Computed values

Formula & Space group & System & Method & Remark & Result & experiment \\
\hline
Te$_{2}$SO$_{7}$ & Pmn2$_{1}$ & O self-interstitial & r²SCAN+rVV10 with HSE06 band edges & The perfect crystal gains by a distortion that a defect or a carrier set off in another calculation, so it is probably unstable at 0 K, and these numbers are for the undistorted form & transition level below conduction band (+2/+1) 3.79 eV; transition level above valence band (+1/0) 1.09 eV; transition level below conduction band (+1/0) 3.36 eV; transition level above valence band (0/-2) 1.66 eV; transition level below conduction band (0/-2) 2.79 eV & - \\
3C-carborundum & - & Cu in an interstitial position & r²SCAN with HSE06 band edges & - & transition level below conduction band (+1/0) 0.04 eV & - \\
Zr$_{3}$SiO$_{8}$ & I$\bar{4}$2m & antisite Si on the Zr sublattice, Wyck. 4d, x/a = 0, y/b = 0.5, z/c = 0.25 & r²SCAN with HSE06 band edges & - & transition level below conduction band (+4/+3) 5.42 eV & - \\
tetragonal scheelite bismuth orthovanadate & I4$_{1}$/a & antisite vanadium on the Bi sublattice & DD-RSH-CAM & - & transition level below conduction band (+1/0) 2.85 eV; transition level above valence band (0/-1) 3.11 eV & - \\
zinc tungsten oxide (Zn$_{2}$WO$_{4}$) & C2/c & Re replacing W & r²SCAN with HSE06 band edges & - & transition level below conduction band (+1/0) 1.46 eV; transition level above valence band (-1/-2) 1.38 eV & - \\
wurtzite zinc(II) oxide & - & Li in an interstitial position & HSE06 & - & transition level below conduction band (+1/0) 0.03 eV & ZnO (P63mc): defect level below the conduction band = 0.05 eV (for Li, donor, interstitial) \\
barium aluminum borate difluoride & P$\bar{6}$2c & missing Al atom & HSE06 & - & transition level below conduction band (+2/+1) 7.44 eV; transition level above valence band (+1/0) 0.98 eV; transition level below conduction band (+1/0) 7.32 eV; transition level above valence band (0/-1) 2.36 eV; transition level below conduction band (0/-1) 5.95 eV & - \\
L-antimony(III) oxide fluoride & - & S replacing F & r²SCAN+rVV10 with HSE06 band edges & further charges may be stable & transition level below conduction band (+3/+1) 3.71 eV; transition level above valence band (0/-1) 1.28 eV; transition level below conduction band (0/-1) 2.91 eV & - \\